{"formula": "Co1 Ge2 Sm1", "sg": "Cmcm", "xc": "DFT-r2SCAN", "Sm 5d PDOS at EF (states/eV/Sm atom)": 0.46, "Co 3d PDOS at EF (states/eV/Co atom)": 0.77, "Ge 4s PDOS at EF (states/eV/Ge atom)": 0.029, "Ge 4p PDOS at EF (states/eV/Ge atom)": 0.20}
{"formula": "Sc2Pd3Ge2", "sg": "C2/m", "xc": "DFT-r2SCAN", "Sc 3d PDOS at EF (states/eV/Sc atom)": 0.60, "Pd 4d PDOS at EF (states/eV/Pd atom)": 0.16, "Ge 4s PDOS at EF (states/eV/Ge atom)": 0.038, "Ge 4p PDOS at EF (states/eV/Ge atom)": 0.18}
{"formula": "Ba1 Cr2 O8 Sc1", "sg": "P-3m1", "xc": "r²SCAN+U", "Ba 5d PDOS at EF (states/eV/Ba atom)": 0.039, "Sc 3d PDOS at EF (states/eV/Sc atom)": 0.27, "Cr 3d PDOS at EF (states/eV/Cr atom)": 1.21, "O 2p PDOS at EF (states/eV/O atom)": 0.24}
{"formula": "Au4 Mn1 Sn1", "sg": "P4/mmm", "xc": "DFT-r2SCAN", "Mn 3d PDOS at EF (states/eV/Mn atom)": 0.22, "Au 5d PDOS at EF (states/eV/Au atom)": 0.059, "Sn 5s PDOS at EF (states/eV/Sn atom)": 0.12, "Sn 5p PDOS at EF (states/eV/Sn atom)": 0.35}
{"formula": "Ag1 In6 Sr2", "sg": "C2/m", "xc": "DFT-r2SCAN", "Sr 4d PDOS at EF (states/eV/Sr atom)": 0.35, "Ag 4d PDOS at EF (states/eV/Ag atom)": 0.066, "In 5s PDOS at EF (states/eV/In atom)": 0.067, "In 5p PDOS at EF (states/eV/In atom)": 0.29}
{"formula": "MgCu4Zn8", "sg": "I4/m", "xc": "DFT-r2SCAN", "Cu 3d PDOS at EF (states/eV/Cu atom)": 0.047, "Zn 3d PDOS at EF (states/eV/Zn atom)": 0.006}
{"formula": "Al5 Co1 La1", "sg": "P4/mmm", "xc": "DFT-r2SCAN", "La 5d PDOS at EF (states/eV/La atom)": 0.38, "La 4f PDOS at EF (states/eV/La atom)": 0.066, "Co 3d PDOS at EF (states/eV/Co atom)": 0.47, "Al 3p PDOS at EF (states/eV/Al atom)": 0.16}
{"formula": "Co3 Rh3 W2", "sg": "P-6m2", "xc": "DFT-r2SCAN", "W 5d PDOS at EF (states/eV/W atom)": 0.39, "Co 3d PDOS at EF (states/eV/Co atom)": 0.65, "Rh 4d PDOS at EF (states/eV/Rh atom)": 0.38}